{"compound": "TlCu2O2", "space_group": "Imma, no. 74", "method": "r2SCAN", "highest phonon frequency [cm-1]": 660, "highest longitudinal phonon frequency at gamma [cm-1]": 660, "mean phonon frequency [cm-1]": 255, "Debye temperature of the mean phonon frequency [K]": 489, "widest phonon gap [cm-1]": 27, "zero point energy [meV/atom]": 47.4}
{"compound": "Pb2HgO2I2", "space_group": "C2/m, no. 12", "method": "r²SCAN+rVV10", "highest phonon frequency [cm-1]": 547, "highest longitudinal phonon frequency at gamma [cm-1]": 540, "mean phonon frequency [cm-1]": 153, "Debye temperature of the mean phonon frequency [K]": 294, "widest phonon gap [cm-1]": 82, "zero point energy [meV/atom]": 28.5}
{"compound": "Cs3GaSe3", "space_group": "P2_1/c, no. 14", "method": "r²SCAN+rVV10", "highest phonon frequency [cm-1]": 267, "highest longitudinal phonon frequency at gamma [cm-1]": 267, "mean phonon frequency [cm-1]": 99, "Debye temperature of the mean phonon frequency [K]": 189, "widest phonon gap [cm-1]": 39, "zero point energy [meV/atom]": 18.3}
{"compound": "CaInBr3", "space_group": "Cmcm, no. 63", "method": "r²SCAN+rVV10", "highest phonon frequency [cm-1]": 248, "highest longitudinal phonon frequency at gamma [cm-1]": 248, "mean phonon frequency [cm-1]": 97, "Debye temperature of the mean phonon frequency [K]": 185, "widest phonon gap [cm-1]": 24, "zero point energy [meV/atom]": 18.0}
{"compound": "BaIn2Si3O10", "space_group": "P2_1/m, no. 11", "method": "r2SCAN", "highest phonon frequency [cm-1]": 1099, "highest longitudinal phonon frequency at gamma [cm-1]": 1099, "mean phonon frequency [cm-1]": 446, "Debye temperature of the mean phonon frequency [K]": 856, "widest phonon gap [cm-1]": 88, "zero point energy [meV/atom]": 83.0}
{"compound": "tetragonal FeCr2O4", "method": "r²SCAN+U", "highest phonon frequency [cm-1]": 686, "mean phonon frequency [cm-1]": 395, "Debye temperature of the mean phonon frequency [K]": 758, "widest phonon gap [cm-1]": 0, "zero point energy [meV/atom]": 73.5, "isochoric specific heat at 298 K [J/(g K)]": 0.570, "experimental value": "FeCr2O4 (chromite, Fd-3m): Debye temperature = 695 K (from elastic constants)"}
{"compound": "Ca2BiHfO6", "space_group": "R3", "method": "r2SCAN", "remark": "may be too low, without LO-TO splitting", "highest phonon frequency [cm-1]": 677}